Sr<sub>2</sub>Pt<sub>3</sub>Zn<sub>4</sub>Ga (P-4m2) by DFT (r2SCAN) => calculated density 9.24 g/cm^3
Li<sub>3</sub>SbSe<sub>4</sub> (Pmn2<sub>1</sub>) by r2SCAN+rVV10 => theoretical VBM–CBM gap 1.83 eV
FeH<sub>2</sub>Br<sub>5</sub> (P2<sub>1</sub>/m) by r2SCAN+U+rVV10 => electron effective mass along [100] 2.9 m_0
Nb<sub>2</sub>N<sub>3</sub> (Immm), spin polarisation off by DFT (r2SCAN) => cell volume per atom 12.1 Å3/atom
Ba<sub>3</sub>Cu<sub>2</sub>Sb<sub>4</sub> (C2/m) by r2SCAN+rVV10 => L* value 71, a* 5, CIE b* 1, chroma in the CIE L*a*b* colour space 5
UCl3·7H2O (P-1, triclinic) by r2SCAN+rVV10 shifted to the HSE06 gap => direct optical absorption onset E<sub>onset</sub> at 1 μm⁻¹ 2.95 eV, theoretical absorption threshold measured from the band-gap energy 0.16 eV, direct optical absorption onset E<sub>onset</sub> at 10 μm⁻¹ 7.56 eV, coefficient of direct absorption for 589 nm light 0.00 per μm, theoretical maximum power conversion efficiency of a 0.5 μm thick solar cell from direct absorption 3.4 %
CaAu2AlSi (I-4m2) by DFT (r2SCAN) => B<sub>0</sub> 92 GPa
La<sub>4</sub>Bi<sub>3</sub>As (Cmmm) by r2SCAN+rVV10 => occupied Bi 6p band center relative to the Fermi level -1.62 eV, number of electrons in occupied 4s states per As atom 1.6, occupied As 4s band center relative to the Fermi level -9.88 eV, number of electrons in occupied 4p states per As atom 3.9, occupied As 4p band center relative to the Fermi level -1.93 eV
tetragonal CdSnAs<sub>2</sub>(100) deposited on tetragonal AgAlSe<sub>2</sub>(101) by r2SCAN+rVV10 with HSE06 band edges => band offset VBM(CdSnAs<sub>2</sub>) − VBM(AgAlSe<sub>2</sub>) 0.60 eV, band offset CBM(CdSnAs<sub>2</sub>) − CBM(AgAlSe<sub>2</sub>) -1.52 eV
SrMo2(PO4)3 (P-1) by r2SCAN+U => shear modulus of elasticity 45.0 GPa, Young's modulus E 107 GPa, ν 0.19, calculated density 3.80 g/cm^3, incompressibility K 50.2 GPa, elastic anisotropy index Aᵁ 1.1
Ag2Au6Zn3 (C2/m) by DFT (r2SCAN) => C11 152 GPa, C12 129 GPa, C13 104 GPa, C22 134 GPa, C23 126 GPa, C33 168 GPa
ZrNi on H-terminated diamond(110) by r2SCAN with HSE06 band edges (remark: this method failed its lab check) => E<sub>c</sub> − E<sub>F</sub> at the interface 4.56 eV, E<sub>F</sub> − E<sub>v</sub> at the interface 0.74 eV
La<sub>2</sub>CuAu (Pmn2<sub>1</sub>) by DFT (r2SCAN) => shear modulus of elasticity 16.4 GPa, Young's modulus E 45.4 GPa, ν 0.38, calculated density 8.46 g/cm^3, incompressibility K 62.4 GPa, elastic anisotropy index Aᵁ 0.52
La<sub>6</sub>Al<sub>2</sub>SiS<sub>14</sub> (P3) by DFT (r2SCAN) (remark: signs depend on the cell's orientation) => SHG tensor component d<sub>11</sub> 2.31 pm/V, SHG tensor component d<sub>33</sub> -1.34 pm/V, SHG tensor component d<sub>31</sub> 1.27 pm/V, SHG tensor component d<sub>22</sub> 1.19 pm/V
NaAgCdGeSe4 (I-4) by vdW-DF3-opt1 => cell volume per atom 26.8 Å3/atom
BaZr(BO<sub>3</sub>)<sub>2</sub> (R-3), aluminum at the zirconium position (Al<sub>Zr</sub>) by r2SCAN with HSE06 band edges (remark: further charges may be stable) => unpaired electron number in the q = 0 state 1, unpaired electron number in the q = -1 state 0.00
Tl<sub>2</sub>AgF<sub>7</sub> (Cmmm) by DFT (r2SCAN) => shortest Tl–F bond length 2.14 angstrom, shortest Ag–F bond length 2.79 angstrom
Al<sub>2</sub>O<sub>3</sub>, K<sub>i</sub> diffusion, θ-phase, q = +1 by RPA+ on r2SCAN's orbitals (remark: this method missed its lab check) => E<sub>m</sub> along [0 1 0] 0.75 eV
TiTa<sub>3</sub>Co<sub>8</sub> (P-4m2), niobium at the tantalum position (Nb<sub>Ta</sub>) (next to 12 Co and 4 Ta), sublattice concentration 1/6 by DFT (r2SCAN) => ΔE<sub>sub</sub> 0.07 eV
Cs<sub>2</sub>Tl<sub>2</sub>CaCl<sub>6</sub> (C2/m) by r2SCAN+rVV10 => number of electrons in occupied 5p states per Cs atom 6.0, centre of gravity of the occupied Cs 5p states with respect to the top of the valence band -6.71 eV, number of electrons in occupied 6s states per Tl atom 1.9, centre of gravity of the occupied Tl 6s states with respect to the top of the valence band -3.06 eV, number of electrons in occupied 6p states per Tl atom 0.8, number of electrons in occupied 3p states per Cl atom 5.7
Mg<sub>2</sub>VSbO<sub>6</sub> (R3) by DFT (r2SCAN) => theoretical VBM–CBM gap 0.94 eV
antifluorite Mg<sub>2</sub>Si, lithium at the magnesium position (Li<sub>Mg</sub>), under the most favorable growth conditions for the defect by r2SCAN with HSE06 band edges => formation energy for E<sub>F</sub> in the middle of the band gap 0.21 eV
Ba4YCu3O9 (Pm-3n) by DFT (r2SCAN) => bare conduction-electron plasma energy E<sub>p</sub> 2.78 eV, first (lowest) plasmon energy 1.27 eV, width Δ(ħω) of the transparency band above the plasmon 0.07 eV, percentage of solar radiation absorbed by an opaque slab 75 %, T<sub>lum</sub> (film thickness 10 nm) 90 %, average imaginary part of the interband relative permittivity (800–2500 nm) 0.62
IrGaS (Pmn2<sub>1</sub>) by DFT (PBEsol) => electron effective mass 0.54 m_0
Ba<sub>2</sub>SrMoO<sub>6</sub> (C2/m) by hybrid DFT (HSE06) => theoretical VBM–CBM gap 3.53 eV
4H-CdBr<sub>2</sub>(0001) [4H polytype] deposited on corundum-type Mg<sub>4</sub>Nb<sub>2</sub>O<sub>9</sub>(0001) by r2SCAN+rVV10 with HSE06 band edges => band offset VBM(CdBr<sub>2</sub>) − VBM(Mg<sub>4</sub>Nb<sub>2</sub>O<sub>9</sub>) -1.36 eV, band offset CBM(CdBr<sub>2</sub>) − CBM(Mg<sub>4</sub>Nb<sub>2</sub>O<sub>9</sub>) -2.72 eV
Ca<sub>3</sub>Mn<sub>2</sub>CmO<sub>8</sub> (P4mm) by r2SCAN+U => shortest Mn–O bond length 1.89 angstrom, shortest Ca–O bond length 2.20 angstrom, closest curium–oxygen separation 2.22 angstrom
C<sub>24</sub>H<sub>16</sub> (P2<sub>1</sub>), at 2 gigapascals by DFT (LDA) => electron effective mass 2.28 m_0
zinc-blende ZnTe, tellurium vacancy defect (Vac<sub>Te</sub>), under the most favorable growth conditions for the defect by r2SCAN+rVV10 with HSE06 band edges => ΔE<sub>f</sub>(q = +2) with the Fermi energy at the VBM 0.77 eV, ΔE<sub>f</sub>(q = +1) with the Fermi energy at the VBM 2.09 eV, ΔE<sub>f</sub>(q = 0) with the Fermi energy at the VBM 2.47 eV
K2Zr(BO3)2 (R-3m) by DFT (r2SCAN) => number of electrons in occupied 2p states per O atom 5.0, centre of gravity of the occupied O 2p states with respect to the top of the valence band -2.91 eV
Rb<sub>2</sub>NaPbBr<sub>5</sub> (Cmc2<sub>1</sub>) by r2SCAN+rVV10 => shortest Na–Br bond length 2.73 angstrom, shortest Pb–Br bond length 2.95 angstrom, shortest Rb–Br bond length 3.33 angstrom
cubic ScPt<sub>3</sub>(111) contact to cubic HfO<sub>2</sub>(111) by r2SCAN+rVV10 with HSE06 band edges (remark: this method failed a lab check: a barrier's change between two metals on one substrate) => E<sub>c</sub> − E<sub>F</sub> at the interface 1.83 eV, E<sub>F</sub> − E<sub>v</sub> at the interface 3.61 eV